Calculations on the (1 1 0) facet of Zn$_2$Ge$_3$O$_8$ [P4$_3$32] (half a layer of Ge$_2$O$_4$ termination above 2 O, from the bulk band edges) with HSE06 hybrid DFT yield a surface ionization potential (IP) of 9.20 eV. With HSE06 hybrid DFT, we obtain for the (0 1 0) facet of K$_2$NaGaP$_2$ [Ibam] (K termination above P, from the bulk band edges) a surface ionization potential (IP) of 2.42 eV. Calculations on the (210) surface of BaSr3O4 [Pm-3m] (ending in BaSrO2 over Sr2O2, from the bulk band edges) with r2SCAN meta-GGA yield a surface ionization potential (IP) of 3.27 eV. With r2SCAN meta-GGA, we obtain for the (1 0 1) facet of SrCu$_2$(SeO$_3$)$_2$Cl$_2$ [P2$_1$] (CuCl termination above SeO, from the bulk band edges) a surface ionization potential (IP) of 6.44 eV. Calculations on the (1 1 2) facet of Ag$_2$HgGeTe$_4$ [I$\bar{4}$] (Te termination above Ag$_2$HgGe, from the bulk band edges) with HSE06 hybrid DFT yield a surface ionization potential (IP) of 6.04 eV. With r2SCAN meta-GGA, we obtain for the (0001) surface of hexagonal Na3P [P63/mmc] (ending in Na over NaP, from the bulk band edges) a surface ionization potential (IP) of 2.74 eV. Calculations on the (0 1 1) facet of Zr(SeO$_3$)$_2$ [P2$_1$/c] (O termination above Se and O, from the bulk band edges) with HSE06 hybrid DFT yield a surface ionization potential (IP) of 8.83 eV. With r2SCAN meta-GGA, we obtain for the (01$\bar{1}$2) facet of Ba$_3$MgRe$_2$O$_9$ [P$\bar{3}$m1] a surface ionization potential (IP) of 3.27 eV. Calculations on the (1 0 3) facet of Ag$_2$BeSnS$_4$ [I$\bar{4}$2m] (Ag termination above S, from the bulk band edges) with r2SCAN meta-GGA yield a surface ionization potential (IP) of 5.59 eV. Calculations on the (010) surface of Cu2SiS2Se [Imm2] (5.5 Å film) with r2SCAN meta-GGA yield a surface ionization potential (IP) of 4.89 eV. Calculations on the (001) surface of Ba2ZnS3 [Pnma] (ending in Ba over S, from the bulk band edges) with HSE06 hybrid DFT yield a surface ionization potential (IP) of 3.67 eV. Calculations on the (0 0 1) facet of MgCdZn$_2$O$_4$ [I$\bar{4}$2m] (half a layer of Zn termination above 2 O, from the bulk band edges) with HSE06 hybrid DFT yield a surface ionization potential (IP) of 6.43 eV.